Calculated properties

Sr₂ScTaO₆ (strontium scandium tantalum oxide) in P2₁/c, No. 14, F substitutional on O (F_O), 4e site at (0.2, 0.01, 0.26), most favorable growth conditions for the defect by r2SCAN with HSE06 band edges (remark: further charges may be stable) → formation energy in the +1 charge state with the Fermi level at the valence band maximum -3.41 eV, formation energy in the 0 charge state with the Fermi level at the valence band maximum 1.40 eV
Sr₁₀MgRu₄O₂₀ (strontium magnesium ruthenium oxide) in I4/m, No. 87, temp. 300 K by DFT-r2SCAN → phonon frequency below which 50% of the heat is carried 60 cm-1, phonon frequency below which 90% of the heat is carried 183 cm-1
RbEr₂Cu₃S₅ (rubidium erbium copper sulfide) in Cmcm, No. 63 by DFT-r2SCAN → electron effective mass m_n* (density of states) 0.91 mₑ, N_c at 300 K 2.2e+19 cm⁻³, energy separation to the next conduction band 0.00 eV, effective mass of holes 1.2 mₑ, valence band DOS mass 1.4 mₑ, VB effective density of states at 300 K 4.1e+19 cm⁻³
intermetallic HfNb₂In in Imm2, No. 44 by DFT-r2SCAN → ρλ along the worst axis 17.6 ×10⁻¹⁶ Ω m²
non-crystalline Fe₇₀Si₁₃B₁₇ by DFT-r2SCAN (remark: a learned potential made the glass) → density 6.91 g/cm^3
CuFeRh₄Se₈ (copper iron rhodium selenide) in F-43m, No. 216 by DFT-r2SCAN → energy separation to the next valence band of the same spin 0.00 eV
CdGaF₅·7H₂O in P-1, No. 2 by r2SCAN+rVV10 → E_above_hull 0.0 meV/atom, cohesive energy of the solid 3.70 eV atom⁻¹, density 2.72 g/cm^3; vs experimental value: CdGaF5(H2O)7 (phase not stated): density = 2.79 g/cm³ (298 K)
intermetallic TaPt₂ in Cmcm, No. 63, sheared by +4.5% between the [001] and [100] axes by DFT-PBEsol → lowest optical phonon frequency at Γ (imaginary shown as negative) 61.06 cm-1
MnNi₂AuN (manganese nickel gold nitride) in P4/mmm, No. 123 by DFT-r2SCAN → computed E_gap with SO coupling 0.00 eV
LaZnSbO in P4/nmm, electrons by HSE06 with spin–orbit coupling → thermopower at 600 K for a doping level of 1e+18 cm⁻³ -321 μV K⁻¹, thermopower at 600 K for a doping level of 1e+19 cm⁻³ -239 μV K⁻¹, thermopower at 600 K for a doping level of 1e+20 cm⁻³ -79 μV K⁻¹
Ba₄As₂O(101)/MgO(100) stack by r2SCAN+rVV10 → work of separation 0.47 J/m², shortest distance across the interface 2.08 Å, dipole-induced potential shift at the interface -0.82 eV
EuFe₄P₁₂ (europium iron phosphide) in Im-3, No. 204 by DFT-r2SCAN → average on-site IFC (Eu) 112 N/m, average on-site IFC (Fe) 302 N/m, average on-site IFC (P) 200 N/m
Pt₂B (platinum boride) in Pnma, No. 62 by DFT-r2SCAN → ⟨q_Bader⟩(Pt) -0.34 e, ⟨q_Bader⟩(B) 0.68 e
CaB₃O₅(OH) in Pna2₁, No. 33 by DFT-r2SCAN → upper-bound estimate of the polarization reversal barrier E_b 226 meV/atom, polar double-well depth (upper bound) 204 meV/atom, upper bound on the ideal switching field 390 MV/cm, energy of the nonpolar reference structure relative to the polar phase 204 meV/atom
C₅H₇BrO₂Pd in P-1, No. 2 by r2SCAN+rVV10 → ΔH_f -0.30 eV atom⁻¹
2H-AgAlO₂ by DFT-r2SCAN → average lattice thermal conductivity at 300 K 43.65 W/(m·K), basal-plane (⊥ c) lattice thermal conductivity at T = 300 K 46.88 W/(m·K), lattice thermal conductivity parallel to c (300 K) 37.19 W/(m·K), isotropic average of the lattice thermal conductivity tensor at 300 K in the absence of isotopic disorder 44.22 W/(m·K)
Y2Al3 in Fdd2 by DFT-r2SCAN → unscreened plasma frequency 2.67 eV, r.m.s. Fermi speed 2.93 ×10⁵ m/s, product of electrical resistivity ρ and carrier mean free path λ 21.9 ×10⁻¹⁶ Ω m², smallest principal plasma frequency 1.99 eV, highest plasma frequency ω_p in any direction 3.06 eV, ρλ along the most favorable axis 17.4 ×10⁻¹⁶ Ω m²
Cu2CoSnS4 in I-42m by GW (G0W0 from r2SCAN) → QP renormalization factor Z_VBM 0.68, quasiparticle weight at the conduction band minimum 0.74
CaVO₃ (calcium vanadium oxide), (100)-oriented slab, approx. thickness 8 Å, Se instead of the outermost O by DFT-PBEsol → magnetic moment per atom 0.07 μB/atom
shimazakiite-4O (Ca₂B₂O₅), (100) surface plane, terminated by CaO₂ (out of Ca₂BO₄), with B, a half-occupied layer of O, BO (out of Ca₂BO₄), Ca₂O₃ (out of Ca₂BO₄), B, a half-occupied layer of O, CaBO₂ (out of Ca₂BO₄) and Ca₂BO₄ beneath, from the bulk band edges by DFT-r2SCAN → E_vac − E_CBM 0.41 eV
Mn4P6ON12 in I-43m by DFT-r2SCAN → average on-site IFC (Mn) 134 N/m, average on-site IFC (P) 777 N/m, average on-site IFC (O) 139 N/m, average on-site IFC (N) 449 N/m
BaSrBiTaO₆ in Cm, No. 8 by LC-ωPBE+SOC → computed minimum direct band gap 8.256 eV
NaCl(100)/PtP₂(100) heterointerface by r2SCAN+rVV10 with HSE06 band edges → valence band step from PtP₂ to NaCl -2.26 eV, conduction band step from PtP₂ to NaCl 2.67 eV
Nd2CdTe4 in Fd-3m by DFT-HSE06 (remark: 4f levels left out) → computed band gap E_g 0.49 eV
PrAlO3 in P21/c, no spin by DFT-r2SCAN → ΔH_f -3.39 eV atom⁻¹
antiperovskite Sm₃AlC by DFT-r2SCAN → solar absorptance α_s (opaque) 51 %, visible light transmittance of a 10 nm film 24 %, average interband ε₂ between 800 and 2500 nm 22
Ba₆IrSb₂ (barium iridium antimonide) in P2₁/c, No. 14 by r2SCAN+rVV10 → d_NN(Ba–Ir) 2.96 Å, d_NN(Ba–Sb) 3.49 Å
α-quartz SiO2 in P3221, Sn on Si's site, in the growth that favours it most by r2SCAN with HSE06 band edges → formation energy in the 0 charge state with the Fermi level at the valence band maximum 1.75 eV, formation energy in the -1 charge state with the Fermi level at the valence band maximum 7.84 eV, formation energy in the -2 charge state with the Fermi level at the valence band maximum 14.10 eV
Ti4GeAsN2 in P-6m2 by DFT-r2SCAN → incompressibility 182 GPa
intermetallic Nb₃Rh₃Pd₂ in Pmmm, No. 47 by DFT-r2SCAN → mean Nb Bader volume 13.4 Å3, mean Rh Bader volume 16.4 Å3, mean Pd Bader volume 16.4 Å3
Ga₄B₄P₅TeSb₂ in P1, No. 1, close dopant pair by OFR2 (remark: doubtful: it includes the strain energy of another functional's geometry) → pair interaction energy E_int (negative values indicate attraction) 0.192 eV
Sn₃BrF₅ in P2₁/c, No. 14 by DFT-r2SCAN → effective longitudinal optical phonon frequency 29 meV